{"formula": "ZrGe(110) on a MgSiAs2(110) substrate", "xc": "r²SCAN+rVV10", "shortest nearest-neighbor distance across the interface [angstrom]": 2.44, "interface dipole [eV]": -0.69}
{"formula": "Ni(100) on a TiO2(112) [I41/amd] substrate", "xc": "r²SCAN+rVV10", "shortest nearest-neighbor distance across the interface [angstrom]": 1.90, "interface dipole [eV]": -0.34}
{"formula": "CoGa(110) on a NbFeSb(110) substrate", "xc": "r²SCAN+rVV10", "shortest nearest-neighbor distance across the interface [angstrom]": 2.45, "interface dipole [eV]": 1.23}
{"formula": "Ni2Si(001) on an Al4CO4(110) substrate", "xc": "r²SCAN+rVV10", "shortest nearest-neighbor distance across the interface [angstrom]": 1.75, "interface dipole [eV]": 0.30}
{"formula": "ThNi2(10-11) on a hexagonal GaN(10-10) substrate", "xc": "r²SCAN+rVV10", "shortest nearest-neighbor distance across the interface [angstrom]": 2.30, "interface dipole [eV]": -0.93}
{"formula": "Pm-3m CoAl(110) on P63mc GaN(11-20)", "xc": "r²SCAN+rVV10", "shortest nearest-neighbor distance across the interface [angstrom]": 2.05, "interface dipole [eV]": 0.598}
{"formula": "PrB6(111) on a GaPO4(0001) substrate", "xc": "r²SCAN+rVV10", "shortest nearest-neighbor distance across the interface [angstrom]": 1.56, "interface dipole [eV]": -0.928}
{"formula": "trigonal GeO2(10-10) on a LaOS(110) substrate", "xc": "r²SCAN+rVV10", "shortest nearest-neighbor distance across the interface [angstrom]": 2.22}